crystal  symmetry  theory  result
RhPt4Cu4  I4/mmm, tetragonal  DFT-r2SCAN  unit cell volume 245.3 Å³; number of formula units Z 2
Ba4Zr3TiO12  I4mm, tetragonal  DFT-HSE06  unit cell volume 568.4 Å³; number of formula units Z 2
Ta2Nb2V2AsP5  Cm  DFT-PBEsol  unit cell volume (24 atoms) 358.3 Å³
beta′-CuZn  -  DFT-PBE  unit cell volume 26.17 Å³; number of atoms in the cell 2; volume per atom 13.09 Å³
B2 TiOs  Pm-3m, cubic  PET-OMat (a learned potential that was trained on PBE), at its own relaxed structure and not DFT's  unit cell volume (Z = 1) 29.66 Å³
BaLa2Co  R3m, rhombohedral  DFT-PBEsol  unit cell volume (hexagonal axes, 12 atoms) 414.8 Å³
W4S7Se  P3m1, trigonal  GFN1-xTB (tight binding)  unit cell volume 207.0 Å³; number of formula units Z 1; volume per atom 17.25 Å³
LaYN2  P4/mmm  DFT-r2SCAN  unit cell volume 67.08 Å³; number of formula units Z 1